formula	space group	theory	calculated bandgap energy [eV]
Ce3ThPu2N6	C2/m	HSE06	0.00
SrCd3Au4 intermetallic	P3m1, trigonal	HISS	0.00